{"formula": "ZrRhPdPt", "sg": "Pmmm, orthorhombic", "xc": "PET-OMat-S (machine-learned potential)", "lowest zone-center optical phonon frequency (negative if imaginary) [cm-1]": 125.9}
{"formula": "Sr₂MgPd₄Al₃", "sg": "P4̄m2, tetragonal", "xc": "r2SCAN meta-GGA", "ρλ along the worst axis [×10⁻¹⁶ Ω m²]": 22.6}
{"formula": "Fm-3m CaF2(111) on I41/amd YPO4(100)", "xc": "r2SCAN+rVV10", "ideal work of separation [J m⁻²]": 1.09, "minimum distance across the interface d_min [Å]": 2.14, "interfacial dipole energy [eV]": -0.591}
{"formula": "Ca2HoTaO6", "sg": "P21/c", "case": "at 300 K", "xc": "r2SCAN meta-GGA", "median mean free path of heat-carrying phonons [nm]": 23, "median v_g of heat-carrying phonons [km/s]": 2.9, "median lifetime of heat-carrying phonons [ps]": 7.1}
{"formula": "Na5SnP3", "sg": "P21/c", "xc": "r2SCAN meta-GGA", "heat of formation [eV/atom]": -0.50}
{"formula": "Y₃Mg₃AuZn₂", "sg": "P6̄2m, hexagonal", "xc": "r2SCAN meta-GGA", "compression modulus [GPa]": 64}
{"formula": "Nb₃W₂Mo", "sg": "Cmmm, orthorhombic", "xc": "r2SCAN meta-GGA", "unscreened Drude plasma energy [eV]": 7.71, "minimum unscreened plasma energy over polarizations [eV]": 7.51, "energy of the lowest plasmon mode [eV]": 12.11, "Q_LSP (−ε′/ε″) at 633 nm": 0.23, "fraction of incident sunlight absorbed by an opaque specimen [%]": 33, "VLT (10 nm film) [%]": 21}
{"formula": "ZrNb₂Pd₃Zn₆", "sg": "Imm2, orthorhombic", "xc": "DFT (PBEsol)", "electronic DOS in a window of about ±0.4 eV centered on the Fermi energy [states/eV per atom]": 0.392, "Hill-averaged shear modulus G_H [GPa]": 33.73, "E_VRH [GPa]": 94.36, "Poisson's ratio from the Hill-averaged bulk and shear moduli": 0.399, "longitudinal sound velocity v_l (polycrystalline) [km/s]": 4.706, "isotropic aggregate V_S [km/s]": 1.931}
{"formula": "Al4O3", "sg": "P21/m", "case": "no spin", "xc": "r2SCAN meta-GGA", "heat of formation [eV/atom]": -2.22}
{"formula": "Ag₂Al₂TeSe₃", "sg": "C2, monoclinic", "case": "Sr incorporated on the Ag sublattice, in the growth that favours it most", "xc": "r2SCAN+rVV10 with HSE06 band edges", "ΔH_f (E_F = E_VBM + E_g/2) [eV]": 1.42}
{"formula": "Be₂CuAlS₄", "sg": "I4̄2m, tetragonal", "xc": "DFT (PBEsol)", "elastic tensor component C33 [GPa]": 146.0, "elastic tensor component C44 [GPa]": 65.25, "Poisson's ratio from the Hill-averaged bulk and shear moduli": 0.279, "longitudinal sound velocity v_l (polycrystalline) [km/s]": 7.217, "isotropic aggregate V_S [km/s]": 3.996, "Debye temperature from elastic constants [K]": 525.3}
{"formula": "amorphous Si₉As₁₇Te₃₄.₈Se₃₉.₂", "xc": "r2SCAN+D3", "remark": "a learned potential made the glass", "per-atom formation energy [eV/atom]": -0.046}
{"formula": "C₁₉H₁₈FNO", "sg": "P2₁, monoclinic", "xc": "r2SCAN+rVV10", "energy above the convex hull [meV/atom]": 186, "cohesive energy per atom [eV/atom]": 5.06, "theoretical density [g cm⁻³]": 1.35}
{"formula": "InAlTe₃", "sg": "Cc, monoclinic", "xc": "r2SCAN+rVV10 and r2SCAN", "remark": "signs depend on the cell's orientation", "piezoelectric matrix element e11 (stress-charge form) [C/m²]": 0.16, "piezoelectric matrix element e12 (stress-charge form) [C/m²]": -0.13, "piezoelectric matrix element e13 (stress-charge form) [C/m²]": 0.03, "piezoelectric matrix element e15 (stress-charge form) [C/m²]": 0.09, "piezoelectric matrix element e24 (stress-charge form) [C/m²]": -0.01, "piezoelectric matrix element e26 (stress-charge form) [C/m²]": -0.08}
{"formula": "YMgPtZn", "sg": "F4̄3m, cubic", "xc": "r2SCAN meta-GGA", "heat of formation [eV/atom]": -0.72}
{"formula": "CsSbCl₄", "sg": "C2/m, monoclinic", "xc": "r2SCAN+rVV10", "average volume per atom [Å^3/atom]": 30.3}
{"formula": "PtI₃", "sg": "C2/c, monoclinic", "case": "O incorporated on the I sublattice, site 8f at 0.14 0.1 0.12", "xc": "r2SCAN+rVV10 with HSE06 band edges", "unpaired electron number in the q = 0 state": 1, "unpaired electron number in the q = -1 state": 0.00}
{"formula": "MgLa₄Cu", "sg": "P4/mmm, tetragonal", "xc": "r2SCAN meta-GGA", "average volume per atom [Å^3/atom]": 30.5}
{"formula": "Sc₂O₂(SeO₃)", "sg": "P2₁/c, monoclinic", "case": "at 300 K", "xc": "r2SCAN meta-GGA", "frequency at which the normalised accumulated lattice thermal conductivity reaches 50% [cm-1]": 58, "frequency at which the normalised accumulated lattice thermal conductivity reaches 90% [cm-1]": 219}
{"formula": "Heusler alloy Ru₂TiGe", "case": "(110)-oriented surface", "xc": "r2SCAN+rVV10", "workfunction [eV]": 4.45}
{"formula": "ScNb₆Cl₁₈", "sg": "R3̄, rhombohedral", "xc": "r2SCAN+rVV10", "magnitude of the Nb quadrupole coupling constant [MHz]": 50.3, "highest-frequency Nb NQR line [MHz]": 8.38}
{"formula": "CuInSe₂", "sg": "P3m1, trigonal", "xc": "r2SCAN+rVV10", "Im ε_inter at ħω = 3 eV": 5.4, "Im ε_inter at ħω = 5 eV": 12}
{"formula": "KNbO₃(010) (Amm2)/SrNb₂O₆(010) (P2₁/c) heterojunction", "xc": "r2SCAN+rVV10 with HSE06 band edges", "valence band step from the substrate to the film [eV]": 0.317, "conduction band step from the substrate to the film [eV]": -0.902}
{"formula": "tetragonal SnO", "case": "dilute Ta incorporated on the Sn sublattice", "xc": "r2SCAN+rVV10", "remark": "with a chemical potential of 0.0 eV for the replaced atom", "ΔH_sol (elemental solute reference) [eV]": 0.16}